DFT results

[r2SCAN+U] Fe2Ti3Nb(PO4)6 (P1): cell volume (Z = 1) = 452.2 Å³, volume per atom = 12.56 Å³
[PBEsol] Si5GeN8 (Pm): volume of the unit cell = 152.3 Å³, number of formula units Z = 1, volume per atom = 10.88 Å³
[rev-vdW-DF2] HfMoCN (P3m1): unit cell volume (Z = 1) = 46.02 Å³, volume per atom = 11.51 Å³
[rev-vdW-DF2] Cs2TaCl6 (Fm-3m): unit cell volume (Z = 4) = 1067 Å³
[r²SCAN] Mg3ZrO5 (Pmma): volume of the unit cell = 791.3 Å³, number of atoms in the cell = 72
[rSCAN] MnGa4 (Im-3m): unit cell volume (10 atoms) = 172.1 Å³
[r²SCAN] Te2O5 (ditellurium pentoxide) (P21): volume of the conventional unit cell (Z = 2) = 198.2 Å³
[r²SCAN] YAgS2 (P-421m): unit cell volume = 175.3 Å³, number of formula units Z = 2
[r²SCAN] ZrGe3 (Cmcm): unit-cell volume (Z = 4) = 293.6 Å³, volume per atom = 18.35 Å³
[LAK] BaBF4I (F-43m): conventional cell volume (28 atoms) = 539.2 Å³, volume per atom = 19.26 Å³
[r²SCAN] MgZn2-type HfMn2: unit cell volume (Z = 4) = 190.1 Å³
[PET-MAD-S 1.6 (machine-learned potential)] TiRhCu2 (P4/mmm): unit cell volume = 52.35 Å³, number of formula units Z = 1
[r2SCAN+rVV10] NbCo2CdP3 (Pm): volume of the conventional unit cell = 208.9 Å³, number of formula units Z = 2, volume per atom = 14.92 Å³
[PBEsol] zinc-blende AlAs (F-43m): unit-cell volume (Z = 4) = 183.7 Å³
[r2SCAN+rVV10] WSTe (Cm): volume of the conventional unit cell = 260.9 Å³, number of formula units Z = 4
[r²SCAN] Rb3Pd4F12 (P4/mmm): unit-cell volume (19 atoms) = 302.9 Å³, volume per atom = 15.94 Å³
[PBEsol] rock-salt MgSe (Fm-3m): conventional cell volume = 161.8 Å³, number of formula units Z = 4
[PBEsol] Co2BeAl (Fm-3m): cell volume V = 159.4 Å³, number of atoms in the cell = 16, volume per atom = 9.960 Å³
[r²SCAN] SrYPd2Al4 (Amm2): volume of the unit cell = 330.1 Å³, number of atoms in the cell = 16
[r²SCAN] Zr3TaW8 (P3m1): cell volume = 218.7 Å³, number of formula units Z = 1
[PBEsol] In5GaP2Sb4 (Cm): unit cell volume (Z = 2) = 726.9 Å³, volume per atom = 30.29 Å³
[PBEsol] RuIr3 (Pm-3m): unit cell volume = 55.53 Å³, number of formula units Z = 1
[HSE06] LaPt2As (I-42d): conventional cell volume (16 atoms) = 394.1 Å³
[PBEsol] TiReSi (P-62m): cell volume V = 126.8 Å³, number of atoms in the cell = 9, volume per atom = 14.09 Å³
[MACE-MPA-0 (machine-learned potential)] Hf2Al (Cmcm): volume of the unit cell = 238.7 Å³, number of atoms in the cell = 12
[r2SCAN+D3(BJ)] Ag2ScInS4 (I-4): unit cell volume (Z = 2) = 384.0 Å³
[HSE06] Ag3Co3SeS5 (Cm): volume of the unit cell = 424.4 Å³, number of formula units Z = 2
[SevenNet-l3i5 (machine-learned potential)] Y2O3 (R-3c): cell volume (hexagonal axes) = 448.9 Å³, number of atoms in the cell = 30, volume per atom = 14.96 Å³
[PET-OMat-S+D3(BJ) (machine-learned potential)] zinc-blende CdSe (F-43m): volume of the conventional unit cell (Z = 4) = 229.6 Å³
[LDA] Cd3N2 (cadmium nitride) (P-3m1): cell volume V = 71.46 Å³, number of formula units Z = 1, volume per atom = 14.29 Å³
[RPBE] BiTlSe2 (R-3m): volume of the unit cell (hexagonal axes, 12 atoms) = 396.8 Å³
[PBE] ordered Sc0.75Al0.25N (Pm): unit-cell volume = 102.4 Å³, number of atoms in the cell = 8, volume per atom = 12.80 Å³